First-principles data

Within PET-OMat-S (machine-learned potential), MnCoCdSi (P4mm) is found to have a unit-cell volume (Z = 1) of 53.99 Å³. NdYbS₃ (Cmcm) was studied in r²SCAN, where its unit-cell volume (Z = 4) equals 466.4 Å³. LiSnF₃ (R3m) was studied in PET-MAD-S 1.6 (machine-learned potential), where its unit-cell volume (hexagonal axes, 15 atoms) equals 199.5 Å³. Within PBEsol, CdS (R3m) is found to have a unit-cell volume (hexagonal axes) of 889.2 Å³ and a number of formula units Z of 18. Within PET-OMat-S (machine-learned potential), ScVGe₄ (F222) is found to have a unit-cell volume (24 atoms) of 399.1 Å³. Within r2SCAN+rVV10, TaS3 (P-1) is found to have a unit-cell volume (Z = 4) of 303.8 Å³. Within HSE06, Nb₃VP₄ (P3m1) is found to have a unit-cell volume (8 atoms) of 121.8 Å³. Within r2SCAN+rVV10, KPtPb₂ (R3̄m) is found to have a unit-cell volume (hexagonal axes) of 360.6 Å³ and a number of formula units Z of 3. MgInCu₃Ag (R3m) was studied in HSE12s, where its unit-cell volume (hexagonal axes, 18 atoms) equals 290.4 Å³. AgCu₂Ga (P4/mmm) was studied in r²SCAN, where its unit-cell volume equals 54.98 Å³ and its number of formula units Z equals 1. Within optB86b-vdW, 2H-NbSe₂ is found to have a unit-cell volume (6 atoms) of 128.9 Å³. CoNi₃Cu₄ (R3m) was studied in PBEsol, where its unit-cell volume (hexagonal axes) equals 259.2 Å³ and its number of formula units Z equals 3.